{"compound": "ZnAl2Te2Se2", "space_group": "P1", "method": "r2SCAN+rVV10", "cell volume V (Z = 1) [Å³]": 189.4}
{"compound": "ZnIn2Br4", "space_group": "P21", "method": "r2SCAN+rVV10", "cell volume V [Å³]": 441.6, "number of atoms in the cell": 14}
{"compound": "B2 PdAl", "method": "revPBE", "cell volume V (Z = 1) [Å³]": 29.58}
{"compound": "In2GaBAs4", "space_group": "I-42m", "method": "PET-OMAD-S (machine-learned potential)", "cell volume V (16 atoms) [Å³]": 361.7, "volume per atom [Å³]": 22.61}
{"compound": "AgCuS", "space_group": "Cmcm", "method": "r2SCAN", "cell volume V [Å³]": 220.0, "number of formula units Z": 4, "volume per atom [Å³]": 18.33}
{"compound": "Sr4PBr5", "space_group": "C2/m", "method": "r2SCAN", "cell volume V [Å³]": 719.5, "number of atoms in the cell": 20}
{"compound": "K2CuAuBr6", "space_group": "P21/c", "method": "r2SCAN+rVV10", "cell volume V (20 atoms) [Å³]": 583.8}
{"compound": "CaZrZn17", "space_group": "R3m", "method": "r2SCAN", "cell volume V (hexagonal axes, 57 atoms) [Å³]": 865.8}
{"compound": "Rb3As2Br9", "space_group": "P-3m1", "method": "r2SCAN+rVV10", "cell volume V (14 atoms) [Å³]": 451.4, "volume per atom [Å³]": 32.24}
{"compound": "Li4Sr3SnPbN6", "space_group": "Cm", "method": "PBEsol", "cell volume V (Z = 2) [Å³]": 439.5, "volume per atom [Å³]": 14.65}
{"compound": "Cr2AlC MAX phase", "space_group": "P63/mmc", "method": "r2SCAN", "cell volume V [Å³]": 90.16, "number of formula units Z": 2, "volume per atom [Å³]": 11.27}
{"compound": "Al2BAs3", "space_group": "Cc", "method": "HSEsol", "cell volume V (Z = 4) [Å³]": 457.9}
{"compound": "AgTaS3", "space_group": "Cmcm", "method": "r2SCAN", "cell volume V (Z = 4) [Å³]": 373.0}
{"compound": "K2MgH4", "space_group": "I4/mmm", "method": "r2SCAN", "cell volume V [Å³]": 217.4, "number of atoms in the cell": 14}
{"compound": "Cd3HgS4", "space_group": "P-43m", "method": "PBEsol", "cell volume V [Å³]": 198.9, "number of atoms in the cell": 8}
{"compound": "CaC4", "space_group": "Cmcm", "method": "r2SCAN", "cell volume V [Å³]": 237.2, "number of formula units Z": 4, "volume per atom [Å³]": 11.86}
{"compound": "NbVNi6", "space_group": "P-6m2", "method": "PBEsol", "cell volume V (Z = 1) [Å³]": 90.82, "volume per atom [Å³]": 11.35}
{"compound": "Cs3TaO4", "space_group": "Imm2", "method": "PET-MAD-S 1.6+D3(BJ) (machine-learned potential)", "cell volume V [Å³]": 405.1, "number of atoms in the cell": 16, "volume per atom [Å³]": 25.32}
{"compound": "ScInN2", "space_group": "R-3m", "method": "r2SCAN", "cell volume V (hexagonal axes) [Å³]": 289.6, "number of atoms in the cell": 24}
{"compound": "Ta2Ti5", "space_group": "C2/m", "method": "r2SCAN", "cell volume V (14 atoms) [Å³]": 244.4}
{"compound": "ScAlO3", "space_group": "Cm", "method": "PBEsol", "cell volume V [Å³]": 222.4, "number of formula units Z": 4, "volume per atom [Å³]": 11.12}
{"compound": "Cs2BaCl4", "space_group": "I4/mmm", "method": "r2SCAN", "cell volume V [Å³]": 622.4, "number of formula units Z": 2}
{"compound": "Ti2HfCN2", "space_group": "Imm2", "method": "PBE", "cell volume V (Z = 2) [Å³]": 128.3}
{"compound": "InGa2Al3N6", "space_group": "Cm", "method": "PBEsol", "cell volume V [Å³]": 276.7, "number of formula units Z": 2, "volume per atom [Å³]": 11.53}
{"compound": "ZrGe2", "space_group": "P21/m", "method": "SevenNet-l3i5 (machine-learned potential)", "cell volume V [Å³]": 111.4, "number of atoms in the cell": 6, "volume per atom [Å³]": 18.56}
{"compound": "V5RuFe4", "space_group": "P4/mmm", "method": "PBEsol", "cell volume V [Å³]": 118.1, "number of formula units Z": 1, "volume per atom [Å³]": 11.81}
{"compound": "AlSiP", "space_group": "P3m1", "method": "r2SCAN", "cell volume V [Å³]": 122.8, "number of atoms in the cell": 6}
{"compound": "Sr3Rh2O7", "space_group": "I4/mmm", "method": "r2SCAN", "cell volume V (Z = 2) [Å³]": 313.2, "volume per atom [Å³]": 13.05}
{"compound": "(H3O)Cl·H2O", "space_group": "P21/c", "method": "r2SCAN+rVV10", "cell volume V (Z = 4) [Å³]": 302.7}
{"compound": "beta-pyrochlore CsOs2O6", "method": "r2SCAN", "cell volume V (72 atoms) [Å³]": 1049, "volume per atom [Å³]": 14.57}
{"compound": "MgLaCu2", "space_group": "P63/mmc", "method": "r2SCAN", "cell volume V [Å³]": 167.4, "number of atoms in the cell": 8}
{"compound": "WC-type TaAs", "method": "r2SCAN", "cell volume V (Z = 1) [Å³]": 34.80}